First-principles data

Crystal; Symmetry; Case; Functional; Remark; Result
AlB3P2As2; P3m1, No. 156; +2% (0001) biaxial strain; HSE06; doubtful; calculated Eg 0.31 eV
Nb2TiHfSi8; P2, No. 3; -; SevenNet-0 (machine-learned potential); -; "Hill shear modulus 57.02 GPa; aggregate Young's modulus Y (VRH) 151.7 GPa; Poisson's ratio (Voigt–Reuss–Hill average) 0.330; polycrystalline longitudinal sound velocity 6.204 km/s; transverse sound velocity vt of the polycrystalline aggregate 3.125 km/s; θD from elastic constants 422.2 K"
AlNaO2; P4_12_12, No. 92; 600 K; r2SCAN; -; "force from third-order IFCs as % of that from second-order IFCs at classical thermal displacements 23; four-phonon percentage of the total scattering rate of heat-carrying phonons 24; coherence contribution to lattice thermal conductivity in percent 34"
Li2AlO(BO3); P21/c; at 600 K; r2SCAN; -; "ω at 50% κph accumulation (100 nm grains) 84 1/cm; ω at 90% κph accumulation (100 nm grains) 249 1/cm"